Computed values

At the r2SCAN+U shifted to the HSE06 gap level, Sr2Mn2O5 [Pbam] shows a refractive index for 589 nm light polarised parallel to the a-axis of 2.34, an index of refraction for b-polarized light (589 nm) of 2.31 and a refractive index n in the crystallographic c direction at λ = 589 nm of 2.27.
At the r2SCAN+rVV10 shifted to the HSE06 gap level, CsNd2Ag3Te5 [Cmcm] shows a refractive index for 589 nm light polarised parallel to the a-axis of 3.73, an index of refraction for b-polarized light (589 nm) of 3.60 and a refractive index n in the crystallographic c direction at λ = 589 nm of 3.82.
At the r2SCAN+rVV10 shifted to the HSE06 gap level, C15H14BrNO [P-1] shows a refractive index at 589 nm for light polarized at 6° to b of 1.71, a principal refractive index at 589 nm (32° from a) of 1.86 and a principal index of refraction at λ = 589 nm with vibration direction 46° from c of 1.90.
At the r2SCAN+rVV10 shifted to the HSE06 gap level, HgCdPCl2 [C2/m] shows a principal index of refraction at λ = 589 nm with vibration direction 47° from c of 2.35, a principal refractive index at 589 nm (21° from a) of 2.51 and an index of refraction for b-polarized light (589 nm) of 2.58.
At the r2SCAN+rVV10 shifted to the HSE06 gap level, Rb4OBrCl [Cmcm] shows a refractive index for 589 nm light polarised parallel to the a-axis of 1.60, an index of refraction for b-polarized light (589 nm) of 1.69 and a refractive index n in the crystallographic c direction at λ = 589 nm of 1.60.
At the r2SCAN shifted to the HSE06 gap level, Na2CdPdF6 [P21/c] shows a principal refractive index at 589 nm (50° from a) of 1.49, an index of refraction for b-polarized light (589 nm) of 1.56 and a principal index of refraction at λ = 589 nm with vibration direction 24° from c of 1.58.
According to r2SCAN shifted to the HSE06 gap, calcium thiogallate [Cccm] has a refractive index for 589 nm light polarised parallel to the a-axis of 2.47, an index of refraction for b-polarized light (589 nm) of 2.29 and a refractive index n in the crystallographic c direction at λ = 589 nm of 2.29.
Experimentally, K2ThF6 (phase not stated) has a refractive index of 1.488 (at 589 nm, middle principal value). At the r2SCAN shifted to the HSE06 gap level, K2ThF6 [P-62m] shows a n(E ⊥ c) at 589 nm of 1.50 and a refractive index n in the crystallographic c direction at λ = 589 nm of 1.51.
At the r2SCAN+rVV10 shifted to the HSE06 gap level, FrSrAs [P4/nmm] shows a n(E ⊥ c) at 589 nm of 3.05 and a refractive index n in the crystallographic c direction at λ = 589 nm of 3.18.
At the r2SCAN+rVV10 shifted to the HSE06 gap level, AgGeCl3 [R3c] shows a n(E ⊥ c) at 589 nm of 2.08 and a refractive index n in the crystallographic c direction at λ = 589 nm of 2.02.
According to r2SCAN shifted to the HSE06 gap+SOC, AcIF2 [P-3m1] has a n(E ⊥ c) at 589 nm of 1.92 and a refractive index n in the crystallographic c direction at λ = 589 nm of 1.94.
At the r2SCAN+rVV10 shifted to the HSE06 gap level, C14H12N2NiO4 [P21/c] shows a principal index of refraction at λ = 589 nm with vibration direction 43° from c of 1.57, an index of refraction for b-polarized light (589 nm) of 2.05 and a principal refractive index at 589 nm (42° from a) of 2.27.
At the r2SCAN shifted to the HSE06 gap level, Ag5O2(PO4)2 [P-1] shows a principal index of refraction at λ = 589 nm with vibration direction 33° from c of 2.25, a refractive index at 589 nm for light polarized at 35° to b of 1.92 and a principal refractive index at 589 nm (43° from a) of 3.64.
According to r2SCAN shifted to the HSE06 gap+SOC, RbTlI2 [R-3m] has a n(E ⊥ c) at 589 nm of 2.13 and a refractive index n in the crystallographic c direction at λ = 589 nm of 2.09.
According to r2SCAN shifted to the HSE06 gap, Cu3P11 [Cm] has a principal refractive index at 589 nm (20° from a) of 4.13, a principal index of refraction at λ = 589 nm with vibration direction 50° from c of 4.15 and an index of refraction for b-polarized light (589 nm) of 4.20.
According to r2SCAN+rVV10 shifted to the HSE06 gap, MgSb4Se7 [P-3m1] has a n(E ⊥ c) at 589 nm of 5.62 and a refractive index n in the crystallographic c direction at λ = 589 nm of 4.57.